Simulation summary

orthorhombic Ag5Ga2La [No. 71] was studied in DFT-r2SCAN, where its interband contribution to ε2 at 0.5 eV equals 84, its interband contribution to ε2 at 0.75 eV equals 53, its interband contribution to ε2 at 1 eV equals 38, its interband contribution to ε2 at 1.25 eV equals 29, its interband contribution to ε2 at 1.5 eV equals 23 and its interband contribution to ε2 at 2 eV equals 12.

monoclinic InZn5 [No. 12] was studied in DFT-r2SCAN, where its interband contribution to ε2 at 3 eV equals 11 and its interband contribution to ε2 at 5 eV equals 1.8.

Within DFT-r2SCAN, tetragonal Ge3Ir4La2Nb [No. 115] is found to have an interband contribution to ε2 at 3 eV of 18 and an interband contribution to ε2 at 5 eV of 11.

Within r2SCAN+rVV10, tetragonal SeSn5Te4 [No. 139] is found to have an interband contribution to ε2 at 3 eV of 16 and an interband contribution to ε2 at 5 eV of 2.3.

Y6Ru5Ga [Immm] was studied in DFT-r2SCAN, where its interband contribution to ε2 at 3 eV equals 12 and its interband contribution to ε2 at 5 eV equals 9.6.

Within r2SCAN+rVV10, tetragonal AsBi2Y3 [No. 139] is found to have an interband contribution to ε2 at 0.5 eV of 10, an interband contribution to ε2 at 0.75 eV of 4.5, an interband contribution to ε2 at 1 eV of 7.2, an interband contribution to ε2 at 1.25 eV of 14, an interband contribution to ε2 at 1.5 eV of 13 and an interband contribution to ε2 at 2 eV of 12.

tetragonal Ba2OSc2Si2 [No. 139] was studied in r2SCAN+rVV10, where its interband contribution to ε2 at 3 eV equals 11 and its interband contribution to ε2 at 5 eV equals 6.1.

Within DFT-r2SCAN, monoclinic La2PdRh [No. 11] is found to have an interband contribution to ε2 at 3 eV of 14 and an interband contribution to ε2 at 5 eV of 8.5.

Within DFT-r2SCAN, Zr10Bi3Sb3 [P-62m] is found to have an interband contribution to ε2 at 0.5 eV of 61, an interband contribution to ε2 at 0.75 eV of 38, an interband contribution to ε2 at 1 eV of 33, an interband contribution to ε2 at 1.25 eV of 28, an interband contribution to ε2 at 1.5 eV of 28 and an interband contribution to ε2 at 2 eV of 17.

rhombohedral BaCuPdSi [No. 160] was studied in DFT-r2SCAN, where its interband contribution to ε2 at 0.5 eV equals 31, its interband contribution to ε2 at 0.75 eV equals 23, its interband contribution to ε2 at 1 eV equals 16, its interband contribution to ε2 at 1.25 eV equals 8.5, its interband contribution to ε2 at 1.5 eV equals 8.7 and its interband contribution to ε2 at 2 eV equals 13.

Within DFT-r2SCAN, VCoNiIr [Pmmm] is found to have an interband contribution to ε2 at 3 eV of 25 and an interband contribution to ε2 at 5 eV of 6.9.

cubic Ir3Rh [No. 221] was studied in DFT-r2SCAN, where its interband contribution to ε2 at 3 eV equals 17 and its interband contribution to ε2 at 5 eV equals 4.9.

Within DFT-r2SCAN, tetragonal PdRhSb2Sr [No. 129] is found to have an interband contribution to ε2 at 0.5 eV of 62, an interband contribution to ε2 at 0.75 eV of 36, an interband contribution to ε2 at 1 eV of 29, an interband contribution to ε2 at 1.25 eV of 19, an interband contribution to ε2 at 1.5 eV of 13 and an interband contribution to ε2 at 2 eV of 5.8.

tetragonal Ge2V [No. 139] was studied in DFT-r2SCAN, where its interband contribution to ε2 at 3 eV equals 25 and its interband contribution to ε2 at 5 eV equals 24.

Y3PdGa3Si2 [P-62m] was studied in DFT-r2SCAN, where its interband contribution to ε2 at 0.5 eV equals 29, its interband contribution to ε2 at 0.75 eV equals 22, its interband contribution to ε2 at 1 eV equals 18, its interband contribution to ε2 at 1.25 eV equals 22, its interband contribution to ε2 at 1.5 eV equals 24 and its interband contribution to ε2 at 2 eV equals 23.

Within DFT-r2SCAN, tetragonal CaMg2Y [No. 123] is found to have an interband contribution to ε2 at 0.5 eV of 66, an interband contribution to ε2 at 0.75 eV of 37, an interband contribution to ε2 at 1 eV of 18, an interband contribution to ε2 at 1.25 eV of 16, an interband contribution to ε2 at 1.5 eV of 16 and an interband contribution to ε2 at 2 eV of 9.7.

Within r2SCAN+rVV10, tetragonal BiLaSr [No. 129] is found to have an interband contribution to ε2 at 3 eV of 17 and an interband contribution to ε2 at 5 eV of 6.0.

La2Au3Sb [Fmmm] was studied in DFT-r2SCAN, where its interband contribution to ε2 at 3 eV equals 12 and its interband contribution to ε2 at 5 eV equals 9.4.

tetragonal Ir6MnNi [No. 123] was studied in DFT-r2SCAN, where its interband contribution to ε2 at 3 eV equals 19 and its interband contribution to ε2 at 5 eV equals 7.4.

Within r2SCAN+rVV10, rhombohedral MgSe4Sn3 [No. 166] is found to have an interband contribution to ε2 at 0.5 eV of 1.4, an interband contribution to ε2 at 0.75 eV of 1.4, an interband contribution to ε2 at 1 eV of 1.6, an interband contribution to ε2 at 1.25 eV of 6.0, an interband contribution to ε2 at 1.5 eV of 9.6 and an interband contribution to ε2 at 2 eV of 22.

Within DFT-r2SCAN, WC-type HfS is found to have an interband contribution to ε2 at 3 eV of 15 and an interband contribution to ε2 at 5 eV of 5.7.

Within DFT-r2SCAN, orthorhombic Al10CaPd2 [No. 63] is found to have an interband contribution to ε2 at 0.5 eV of 127, an interband contribution to ε2 at 0.75 eV of 84, an interband contribution to ε2 at 1 eV of 62, an interband contribution to ε2 at 1.25 eV of 53, an interband contribution to ε2 at 1.5 eV of 46 and an interband contribution to ε2 at 2 eV of 31.

orthorhombic La4SSe3 [No. 65] was studied in r2SCAN+rVV10, where its interband contribution to ε2 at 3 eV equals 2.2 and its interband contribution to ε2 at 5 eV equals 6.8.

Within DFT-r2SCAN, orthorhombic AlRh2 [No. 62] is found to have an interband contribution to ε2 at 3 eV of 14 and an interband contribution to ε2 at 5 eV of 5.5.

orthorhombic IrO4Ru [No. 65] was studied in DFT-r2SCAN, where its interband contribution to ε2 at 0.5 eV equals 55, its interband contribution to ε2 at 0.75 eV equals 32, its interband contribution to ε2 at 1 eV equals 20, its interband contribution to ε2 at 1.25 eV equals 14, its interband contribution to ε2 at 1.5 eV equals 9.8 and its interband contribution to ε2 at 2 eV equals 5.6.

Within r2SCAN+U+rVV10, rhombohedral F2InV [No. 166] is found to have an interband contribution to ε2 at 3 eV of 2.2 and an interband contribution to ε2 at 5 eV of 0.74.

Within DFT-r2SCAN, hexagonal Ir3Y7 [No. 186] is found to have an interband contribution to ε2 at 3 eV of 13 and an interband contribution to ε2 at 5 eV of 6.5.

Within DFT-r2SCAN, rutile-type O2Os is found to have an interband contribution to ε2 at 3 eV of 0.21 and an interband contribution to ε2 at 5 eV of 6.1.

Within DFT-r2SCAN, cubic AsRh2 [No. 225] is found to have an interband contribution to ε2 at 0.5 eV of 16, an interband contribution to ε2 at 0.75 eV of 12, an interband contribution to ε2 at 1 eV of 15, an interband contribution to ε2 at 1.25 eV of 15, an interband contribution to ε2 at 1.5 eV of 14 and an interband contribution to ε2 at 2 eV of 16.

Within r2SCAN+rVV10, Ba3Y3ScTe8 [R-3m] is found to have an interband contribution to ε2 at 3 eV of 4.0 and an interband contribution to ε2 at 5 eV of 8.0.

MgRuSi4 [I4/mcm] was studied in DFT-r2SCAN, where its interband contribution to ε2 at 0.5 eV equals 29, its interband contribution to ε2 at 0.75 eV equals 16, its interband contribution to ε2 at 1 eV equals 10, its interband contribution to ε2 at 1.25 eV equals 11, its interband contribution to ε2 at 1.5 eV equals 17 and its interband contribution to ε2 at 2 eV equals 19.

Within DFT-r2SCAN, orthorhombic Ir4P4Y3 [No. 71] is found to have an interband contribution to ε2 at 3 eV of 13 and an interband contribution to ε2 at 5 eV of 9.9.